Task: estimate the PBEsol result for Mn3Re3Cd2Ge4 [Cmmm].
Answer: volume of the unit cell 403.8 Å³, number of atoms in the cell 24 and volume per atom 16.83 Å³

Task: estimate the r2SCAN result for TlLaSe2 [R-3m].
Answer: volume of the unit cell (hexagonal axes) 388.8 Å³ and number of atoms in the cell 12

Task: estimate the PBEsol result for PbSi4C5 [I-4].
Answer: volume of the unit cell 230.4 Å³ and number of formula units Z 2

Task: estimate the r2SCAN+rVV10 result for Ag3Hg [Pm-3m].
Answer: volume of the unit cell 72.12 Å³, number of formula units Z 1 and volume per atom 18.03 Å³

Q: What does PBE give for In3GaO6 [R3]?
A: The volume of the unit cell (hexagonal axes) is 371.9 Å³, the number of formula units Z is 3 and the volume per atom is 12.40 Å³.

Q: What does r2SCAN give for LaAl(CN2)3 [R3c]?
A: The volume of the unit cell (hexagonal axes) is 936.5 Å³ and the number of formula units Z is 6.

Q: What does PW91 give for sodium iodide [Fm-3m]?
A: The volume of the unit cell is 277.9 Å³, the number of formula units Z is 4 and the volume per atom is 34.74 Å³.

Q: What does HSE06+D3(BJ) give for NbOCl2Br [C2/m]?
A: The volume of the unit cell is 466.5 Å³ and the number of formula units Z is 4.

Q: What does PET-OMAD-S (machine-learned potential) give for In5NSb4 [Cmmm]?
A: The volume of the unit cell is 491.9 Å³, the number of atoms in the cell is 20 and the volume per atom is 24.60 Å³.

Q: What does MS0 give for Rb3Tl2AgO2S [P-4m2]?
A: The volume of the unit cell (Z = 1) is 274.9 Å³.

Task: estimate the PET-MAD-S 1.6 (machine-learned potential) result for K2PdH6 [Fm-3m].
Answer: volume of the unit cell (36 atoms) 527.8 Å³

Q: What does CHGNet 0.3.0 (machine-learned potential) give for cubic indium(III) nitride?
A: The volume of the unit cell (8 atoms) is 128.9 Å³ and the volume per atom is 16.11 Å³.

Task: estimate the PBEsol result for NdCo2B2 [I4/mmm].
Answer: volume of the unit cell 120.3 Å³ and number of formula units Z 2

Task: estimate the r2SCAN result for CaZrAsN [R-3m].
Answer: volume of the unit cell (hexagonal axes, 24 atoms) 421.2 Å³

Task: estimate the PET-MAD-S 1.6 (machine-learned potential) result for Sn5STe4 [R-3m].
Answer: volume of the unit cell (hexagonal axes) 925.1 Å³, number of atoms in the cell 30 and volume per atom 30.84 Å³

Task: estimate the SevenNet-l3i5 (machine-learned potential) result for Ba2CaHf3O9 [Amm2].
Answer: volume of the unit cell 436.4 Å³, number of atoms in the cell 30 and volume per atom 14.55 Å³

Q: What does PBEsol give for B2 CoFe?
A: The volume of the unit cell is 22.17 Å³, the number of atoms in the cell is 2 and the volume per atom is 11.09 Å³.

Task: estimate the LDA result for titania [Fd-3m].
Answer: volume of the unit cell (Z = 8) 572.0 Å³

Q: What does PBE give for Er6Mn22Al [Fm-3m]?
A: The volume of the unit cell (Z = 4) is 1717 Å³.

Q: What does r2SCAN give for Li2Mo3S4 [P-1]?
A: The volume of the unit cell is 299.2 Å³ and the number of atoms in the cell is 18.

Task: estimate the r2SCAN result for Ba4CuZn3 [Pmm2].
Answer: volume of the unit cell 273.0 Å³ and number of atoms in the cell 8

Q: What does PBEsol give for rock-salt AlAs [Fm-3m]?
A: The volume of the unit cell is 145.2 Å³ and the number of atoms in the cell is 8.

Task: estimate the PBEsol result for Sc3InN4 [I4/mmm].
Answer: volume of the unit cell 184.0 Å³ and number of formula units Z 2

Task: estimate the MACE-MPA-0 (machine-learned potential) result for ZrSnGeSiO8 [Imm2].
Answer: volume of the unit cell (24 atoms) 262.5 Å³

Q: What does r2SCAN give for CuMg3O4 [I4/mcm]?
A: The volume of the unit cell (Z = 4) is 298.6 Å³ and the volume per atom is 9.330 Å³.

Task: estimate the r2SCAN+rVV10 result for ZrRuI6 [P31m].
Answer: volume of the unit cell 287.8 Å³ and number of formula units Z 1

Q: What does HISS give for Cu2HgSiSe2S2 [Fmm2]?
A: The volume of the unit cell is 667.9 Å³, the number of formula units Z is 4 and the volume per atom is 20.87 Å³.

Q: What does r2SCAN give for Sc2PtSn [Fm-3m]?
A: The volume of the unit cell (Z = 4) is 321.0 Å³ and the volume per atom is 20.06 Å³.

Task: estimate the r2SCAN+rVV10 result for Mg2CdHg2Te5 [C222].
Answer: volume of the unit cell 1366 Å³ and number of formula units Z 4

Q: What does PET-MAD-S 1.6 (machine-learned potential) give for TlInPbBr2I2 [Cm]?
A: The volume of the unit cell (14 atoms) is 548.5 Å³.

Task: estimate the r2SCAN result for In2GaSb3 [Imm2].
Answer: volume of the unit cell (Z = 2) 396.1 Å³

Q: What does r2SCAN give for MnPt5Si [P4/mmm]?
A: The volume of the unit cell (Z = 1) is 106.6 Å³.